{"compound": "BBiO3", "space_group": "#14", "system": "fluorine at the oxygen position, 4e site (0.17, 0.62, 0.47)", "method": "r2SCAN with HSE06 band edges", "remark": "further charges may be stable", "(1+/1−) level relative to the valence band maximum [eV]": 3.17, "(1+/1−) level's depth below the conduction band minimum [eV]": 1.25}
{"compound": "Nb2O15P4", "space_group": "#4", "system": "oxygen self-interstitial", "method": "DD-RSH-CAM", "(1+/0) level relative to the valence band maximum [eV]": 3.98, "(1+/0) level's depth below the conduction band minimum [eV]": 3.91, "(0/2−) level relative to the valence band maximum [eV]": 4.98, "(0/2−) level's depth below the conduction band minimum [eV]": 2.92}
{"compound": "orthorhombic LaO3Sc", "system": "zirconium at the lanthanum position", "method": "DD-RSH-CAM", "(1+/0) level relative to the valence band maximum [eV]": 5.72, "(1+/0) level's depth below the conduction band minimum [eV]": 1.50, "(0/1−) level relative to the valence band maximum [eV]": 6.60, "(0/1−) level's depth below the conduction band minimum [eV]": 0.62}
{"compound": "o-HfO2", "space_group": "#29", "system": "arsenic at the oxygen position, site 4a: 0.13 0.43 0.36", "method": "DFT-HSE06", "remark": "further charges may be stable", "(3+/1+) level relative to the valence band maximum [eV]": 2.51, "(3+/1+) level's depth below the conduction band minimum [eV]": 3.57, "(1+/0) level relative to the valence band maximum [eV]": 3.36, "(1+/0) level's depth below the conduction band minimum [eV]": 2.73, "(0/1−) level relative to the valence band maximum [eV]": 3.42, "(0/1−) level's depth below the conduction band minimum [eV]": 2.66}
{"compound": "GaInO4Zn", "space_group": "#10", "system": "nitrogen at the oxygen position paired with a gallium vacancy, ordered alloy structure", "method": "PBE0", "remark": "the host may rearrange around N_O–v_Ga(+2); the host may rearrange around N_O–v_Ga(+1)", "(2+/1+) level relative to the valence band maximum [eV]": 2.40}
{"compound": "hafnon (HfO4Si)", "system": "titanium at the hafnium position paired with a hafnium vacancy", "method": "PBE0", "remark": "Ti_Hf–v_Hf(-4) may not be converged", "(2−/4−) level relative to the valence band maximum [eV]": 2.56}
{"compound": "Cu2InGaS4", "space_group": "I-4", "system": "Mg on Cu's site, site 2c at 0 0.5 0.25", "method": "r2SCAN with HSE06 band edges", "(1+/0) level relative to the valence band maximum [eV]": 1.65, "(1+/0) level's depth below the conduction band minimum [eV]": 0.02}
{"compound": "GeLaSe4Tl", "space_group": "#61", "system": "magnesium at the lanthanum position", "method": "DFT-HSE06", "(1+/1−) level relative to the valence band maximum [eV]": 0.37, "(1+/1−) level's depth below the conduction band minimum [eV]": 1.62}
{"compound": "Al2CaO6Si", "space_group": "#9", "system": "fluorine at the oxygen position, site 4a: 0.37 0.22 0.08", "method": "DFT-HSE06", "(1+/1−) level relative to the valence band maximum [eV]": 5.50, "(1+/1−) level's depth below the conduction band minimum [eV]": 1.14}
{"compound": "Ag2CdS3SeSn", "space_group": "#8", "system": "fluorine at the sulfur position, site 2a: 0.86 0 0.72", "method": "r2SCAN+rVV10 with HSE06 band edges", "(1+/1−) level relative to the valence band maximum [eV]": 0.92, "(1+/1−) level's depth below the conduction band minimum [eV]": 0.21}
{"compound": "O3PbTi", "space_group": "#15", "system": "lead vacancy", "method": "r2SCAN with HSE06 band edges", "remark": "further charges may be stable", "(2+/2−) level relative to the valence band maximum [eV]": 0.91, "(2+/2−) level's depth below the conduction band minimum [eV]": 2.95}
{"compound": "Cu2MgSe3SiTe", "space_group": "#8", "system": "fluorine at the tellurium position", "method": "r2SCAN with HSE06 band edges", "(1+/1−) level relative to the valence band maximum [eV]": 1.14, "(1+/1−) level's depth below the conduction band minimum [eV]": 0.63}
{"compound": "kiddcreekite Cu6S8SnW", "system": "magnesium at the copper position", "method": "DFT-HSE06", "remark": "further charges may be stable", "(1+/0) level relative to the valence band maximum [eV]": 1.09, "(1+/0) level's depth below the conduction band minimum [eV]": 0.51}
{"compound": "wurtzite GaN", "space_group": "P63mc", "system": "Zn on Ga's site next to interstitial Ga", "method": "DFT-r2SCAN", "remark": "Zn_Ga–Ga_i(+2) has rearranged away from the named sites; Zn_Ga–Ga_i(0) has rearranged away from the named sites", "(2+/0) level relative to the valence band maximum [eV]": 2.52}
{"compound": "MgSn5Te6", "space_group": "#12", "system": "tin vacancy, 4h site at (0, 0.17, 0.5)", "method": "r2SCAN+rVV10 with HSE06 band edges", "remark": "Its formation energy is below zero at every Fermi level, so either the crystal takes up this defect in bulk, or a competing phase that would limit it isn't listed", "(0/1−) level relative to the valence band maximum [eV]": 0.00, "(0/1−) level's depth below the conduction band minimum [eV]": 0.38, "(1−/2−) level relative to the valence band maximum [eV]": 0.00, "(1−/2−) level's depth below the conduction band minimum [eV]": 0.38}
{"compound": "MoO6TeZn", "space_group": "#18", "system": "tellurium antisite on the molybdenum site", "method": "r2SCAN+rVV10 with HSE06 band edges", "(2+/0) level relative to the valence band maximum [eV]": 0.91, "(2+/0) level's depth below the conduction band minimum [eV]": 3.22, "(0/2−) level relative to the valence band maximum [eV]": 2.65, "(0/2−) level's depth below the conduction band minimum [eV]": 1.48}
{"compound": "Cu2InAlS4", "space_group": "I-42m", "system": "Cr on Cu's site", "method": "r2SCAN with HSE06 band edges", "(1+/0) level relative to the valence band maximum [eV]": 1.06, "(1+/0) level's depth below the conduction band minimum [eV]": 0.70}
{"compound": "AgC3N2H6S", "space_group": "#2", "system": "hydrogen vacancy, Wyckoff site 2i, x = 0.4, y = 0.34, z = 0.5", "method": "r2SCAN+rVV10 with HSE06 band edges", "remark": "further charges may be stable", "(1+/0) level relative to the valence band maximum [eV]": 1.92, "(1+/0) level's depth below the conduction band minimum [eV]": 2.49, "(0/1−) level relative to the valence band maximum [eV]": 3.87, "(0/1−) level's depth below the conduction band minimum [eV]": 0.55}
{"compound": "beta-P4Ru", "space_group": "#2", "system": "phosphorus vacancy, Wyckoff site 2i, x = 0.27, y = 0.43, z = 0.45", "method": "DD-RSH-CAM", "remark": "further charges may be stable", "(1+/0) level relative to the valence band maximum [eV]": 0.58, "(1+/0) level's depth below the conduction band minimum [eV]": 1.20, "(0/1−) level relative to the valence band maximum [eV]": 0.97, "(0/1−) level's depth below the conduction band minimum [eV]": 0.80, "(1−/2−) level relative to the valence band maximum [eV]": 1.40, "(1−/2−) level's depth below the conduction band minimum [eV]": 0.37}
{"compound": "Na3NdSc2Te6", "space_group": "#12", "system": "scandium vacancy", "method": "r2SCAN+rVV10 with HSE06 band edges", "remark": "further charges may be stable; 4f levels left out", "(1+/2−) level relative to the valence band maximum [eV]": 0.46, "(1+/2−) level's depth below the conduction band minimum [eV]": 1.06, "(2−/3−) level relative to the valence band maximum [eV]": 0.62, "(2−/3−) level's depth below the conduction band minimum [eV]": 0.90}
{"compound": "wurtzite AlN", "space_group": "P63mc", "system": "Hf on Al's site next to Hf on Al's site", "method": "DFT-HSE06", "(2+/1+) level relative to the valence band maximum [eV]": 3.59, "(2+/1+) level's depth below the conduction band minimum [eV]": 2.00, "(1+/0) level relative to the valence band maximum [eV]": 4.41, "(1+/0) level's depth below the conduction band minimum [eV]": 1.19, "(0/1−) level relative to the valence band maximum [eV]": 5.03, "(0/1−) level's depth below the conduction band minimum [eV]": 0.57}
{"compound": "AsInS4", "space_group": "#82", "system": "sulfur vacancy", "method": "DFT-HSE06", "(1−/2−) level relative to the valence band maximum [eV]": 2.61, "(1−/2−) level's depth below the conduction band minimum [eV]": 0.33}
{"compound": "AsBePSi", "space_group": "#9", "system": "silicon vacancy", "method": "DFT-HSE06", "remark": "further charges may be stable", "(2+/1+) level relative to the valence band maximum [eV]": 0.26, "(2+/1+) level's depth below the conduction band minimum [eV]": 1.45, "(1+/0) level relative to the valence band maximum [eV]": 0.67, "(1+/0) level's depth below the conduction band minimum [eV]": 1.04, "(0/2−) level relative to the valence band maximum [eV]": 1.70, "(0/2−) level's depth below the conduction band minimum [eV]": 0.01}
{"compound": "rutile GeO2", "space_group": "P42/mnm", "system": "N on O's site", "method": "DFT-HSE06", "(0/1−) level relative to the valence band maximum [eV]": 2.24, "(0/1−) level's depth below the conduction band minimum [eV]": 1.50}
{"compound": "Ca4N4Ti", "space_group": "#2", "system": "cobalt at the titanium position", "method": "DFT-HSE06", "(2+/1+) level relative to the valence band maximum [eV]": 0.07, "(2+/1+) level's depth below the conduction band minimum [eV]": 2.41, "(1+/0) level relative to the valence band maximum [eV]": 0.66, "(1+/0) level's depth below the conduction band minimum [eV]": 1.82, "(0/1−) level relative to the valence band maximum [eV]": 1.35, "(0/1−) level's depth below the conduction band minimum [eV]": 1.14}
{"compound": "BaF4Zn", "space_group": "#36", "system": "zinc self-interstitial", "method": "r2SCAN with HSE06 band edges", "remark": "further charges may be stable", "(2+/0) level relative to the valence band maximum [eV]": 5.18, "(2+/0) level's depth below the conduction band minimum [eV]": 1.96}
{"compound": "Ca2Li4MgN6Si2", "space_group": "#12", "system": "sodium at the calcium position", "method": "r2SCAN with HSE06 band edges", "remark": "further charges may be stable", "(0/1−) level relative to the valence band maximum [eV]": 0.86, "(0/1−) level's depth below the conduction band minimum [eV]": 3.73}
{"compound": "O6ScY3", "space_group": "#36", "system": "magnesium at the scandium position", "method": "DD-RSH-CAM", "remark": "further charges may be stable", "(1+/1−) level relative to the valence band maximum [eV]": 1.73, "(1+/1−) level's depth below the conduction band minimum [eV]": 5.05}
{"compound": "DyFO", "space_group": "#166", "system": "oxygen vacancy", "method": "r2SCAN with HSE06 band edges", "remark": "further charges may be stable; 4f levels left out", "(1−/2−) level relative to the valence band maximum [eV]": 6.16, "(1−/2−) level's depth below the conduction band minimum [eV]": 0.51}
{"compound": "M-O4TaTb", "system": "tungsten at the tantalum position", "method": "DFT-HSE06", "remark": "further charges may be stable; 4f levels left out", "(1+/0) level relative to the valence band maximum [eV]": 3.74, "(1+/0) level's depth below the conduction band minimum [eV]": 1.97, "(0/1−) level relative to the valence band maximum [eV]": 4.52, "(0/1−) level's depth below the conduction band minimum [eV]": 1.18, "(1−/3−) level relative to the valence band maximum [eV]": 5.53, "(1−/3−) level's depth below the conduction band minimum [eV]": 0.18}
{"compound": "HgMg2S3", "space_group": "#43", "system": "aluminum at the magnesium position, site 8a: 0 0 0", "method": "DD-RSH-CAM", "remark": "further charges may be stable", "(1+/0) level relative to the valence band maximum [eV]": 3.44, "(1+/0) level's depth below the conduction band minimum [eV]": 0.04}
{"compound": "AgBiCa2S4", "space_group": "#42", "system": "calcium antisite on the silver site", "method": "DFT-HSE06", "(1+/0) level relative to the valence band maximum [eV]": 1.31, "(1+/0) level's depth below the conduction band minimum [eV]": 0.00}